First-principles data

* Sc2GeSe4 in P-1: DFT-HSE06 formation energy -1.40 eV per atom
* trigonal ZnCoMnF₆ in P3̄1c, trigonal: r2SCAN+U electrons per atom (filled shells, F 2p) 5.8, band centre from the valence band top (filled shells, F 2p) -4.46 eV
* tetragonal WPdNi₂Ge₂ in P4mm, tetragonal: DFT-HSE06 elastic constant C33 314.7 GPa, elastic constant C44 62.72 GPa, Poisson's ratio (Hill average) 0.357, longitudinal speed of sound in a polycrystal 5.070 km/s, transverse speed of sound in a polycrystal 2.393 km/s, elastic Debye temperature 337.0 K
* hexagonal Al₅C₃N in P6₃/mmc, hexagonal, T = 600 K: DFT-r2SCAN lattice thermal conductivity (a) 8.2 W/(m K), lattice thermal conductivity (b) 8.2 W/(m K), lattice thermal conductivity (c) 7.7 W/(m K)
* tetragonal Nb₃Cr in P4/mmm, tetragonal: optPBE-vdW lowest optical phonon at the zone centre (negative if imaginary) 112.3 cm⁻¹
* hexagonal Na₂TcH₉ in P6̄2m, hexagonal: r2SCAN shifted to the HSE06 gap refractive index at long wavelengths 1.83, electronic permittivity 3.35, refractive index at 589 nm 1.87, birefringence at long wavelengths 0.002, birefringence at 589 nm 0.001, Abbe number 33
* tetragonal ZnAl₂GeN₄ in I4̄2m, tetragonal, Li atom occupying a Zn lattice site, equilibrated with the crystal's decomposition phases: r2SCAN with HSE06 band edges (remark: further charges may be stable) formation energy with Fermi level in mid gap 1.12 eV
* zinc-blende CdS in F-43m, (110) surface, ending in CdS over CdS: DFT-r2SCAN tensile surface stress averaged over directions 0.1 N/m
* MgMnP2O7 in P-1: r2SCAN+U largest spin moment within a sphere 4.22 μB
* rhombohedral Bi₆GeTe₁₀ in R3̄m, rhombohedral: r2SCAN + spin-orbit coupling (remark: The undoped crystal's own electrons and holes change the coefficient by 10 μV/K or more up to 10¹⁹ per cm³ at 300 K, up to 10²⁰ at 600 K and up to 10²⁰ at 900 K, and the second set's often at heavier doping and lower temperature too. Those values, of which some even have their sign reversed, hang on the gap, and on giving electrons and holes the same relaxation time. r2SCAN usually makes a gap too narrow. HSE06 gives these bands a gap of 0.02 eV) undoped conductivity over relaxation time (a, 300 K) 0.72 ×10¹⁸ per Ω m s, undoped conductivity over relaxation time (a, 600 K) 3.2 ×10¹⁸ per Ω m s, undoped conductivity over relaxation time (a, 900 K) 6.8 ×10¹⁸ per Ω m s
* trigonal Cd₆S₂SeTe₃ in P3m1, trigonal: DFT-PBEsol lowest optical phonon at the zone centre (negative if imaginary) 18.70 cm⁻¹, mean lattice thermal conductivity at 300 K 3.155 W/(m K), lattice thermal conductivity across the c axis at 300 K 3.378 W/(m K), mean lattice thermal conductivity at 300 K with a single isotope of each element 3.192 W/(m K)
* orthorhombic RbAgPaTe₃ in Cmcm, orthorhombic: r2SCAN+rVV10 sizes of spin moments (with spin-orbit coupling, Pa) 0.99 μB
* cubic Cs₂PbZnBr₆ in Fm3̄m, cubic: DFT-HSE06 computed band gap 2.59 eV
* tetragonal TiAg₃Zn₄ in P4/mmm, tetragonal: DFT-r2SCAN volume 15.5 Å³ per atom
* trigonal Hg₃Ga₃Te₂SeI₃ in P31m, trigonal: HSE06+D3 (remark: without LO-TO splitting) highest zone-center phonon frequency 257 cm⁻¹
* CmB4O8 in C2/c: DFT-r2SCAN formation energy with spin-orbit coupling -2.654 eV/atom, states at Fermi level with spin-orbit coupling 0.28 per eV per atom
* orthorhombic VAsO₄F in P2₁2₁2₁, orthorhombic: r2SCAN+U+rVV10 volume 14.4 Å³ per atom
* rhombohedral Cs₃K₂AuBi₂ in R3̄m, rhombohedral: r2SCAN shifted to the HSE06 gap + spin-orbit coupling refractive index at 589 nm (across c) 3.07, refractive index at 589 nm (along c) 4.01
* orthorhombic BaGd₂Se₄ in Pnma, orthorhombic, T = 300 K: r2SCAN+rVV10 lattice thermal conductivity (a) 1.4 W/(m K), lattice thermal conductivity (b) 3.5 W/(m K), lattice thermal conductivity (c) 1.7 W/(m K)
* Zr5Zn in P4/mmm: MS-PBEl density of states within about 0.2 eV of the Fermi level 1.277 states/eV per atom
* YMg11Pd in C2/m, (021) surface, ending in Mg over Mg and Mg3Pd: DFT-r2SCAN work function 3.72 eV
* orthorhombic In₂BiSbO₈ in Immm, orthorhombic: MACE-MPA-0 (machine-learned potential) lowest optical phonon at the zone centre (negative if imaginary) 76.44 cm⁻¹
* orthorhombic Ti₅Ir in Cmmm, orthorhombic, (151) face: DFT-r2SCAN surface energy 2.16 J/m²
* tetragonal ZrNi₉Sn₂ in P4/mmm, tetragonal, 119Sn Mössbauer spectrum: DFT-r2SCAN isomer shift against CaSnO3 or SnO2 (Sn) 1.39 mm/s, quadrupole splitting (Sn) -0.04 mm/s, field gradient Vzz (Sn) 0.44 ×10²¹ V/m², field gradient's asymmetry (Sn) 0.00
* Pd4Au5 in I4/mmm: DFT-r2SCAN (remark: metallic, and in good metals electrons carry most of the heat) bulk over shear modulus 4.15, longitudinal sound speed 3.74 km/s, transverse sound speed 1.59 km/s, mean sound speed 1.80 km/s, Debye temperature 212 K, minimum lattice thermal conductivity 0.60 W/(m K)
* cubic CaTiF₆ in Fm3̄m, cubic, Ti(2p) photoemission peak, reference: titanium, in space group 194: DFT-r2SCAN binding energy from the valence band top 456.16 eV, binding energy shift 2.36 eV, initial state part of the shift -1.16 eV, screening part of the shift 3.51 eV
* orthorhombic TlCeAgS₃ in Cmcm, orthorhombic: r2SCAN+rVV10 shifted to the HSE06 gap refractive index at 589 nm (along a) 3.51, refractive index at 589 nm (along b) 3.30, refractive index at 589 nm (along c) 3.53
* hexagonal NbSi₂C₃ in P6₃mc, hexagonal: MS-PBEl formation energy 0.03 eV per atom
* YBi3Ru4O14 in R-3m: DFT-r2SCAN states at Fermi level with spin-orbit coupling 0.26 per eV per atom
* SrH2F4 in Fddd: DD-RSH-CAM computed band gap 14.14 eV
* hexagonal Cs₃Al₂F₉ in P6₃/mmc, hexagonal: DFT-HSE06 electronic permittivity 2.08, refractive index 1.44, birefringence 0.010, reflectance below the gap 0.033, electronic polarisability 15.5 Å³ per formula unit
* orthorhombic NbMn₂NiP₂ in Pmc2₁, orthorhombic: PBEsol+DMFT at 600 K with a fixed double counting, paramagnetic paramagnet's gap by DMFT 0.0 eV, largest instantaneous local moment along one axis by DMFT 3.35 μB, lasting local moment by DMFT 3.10 μB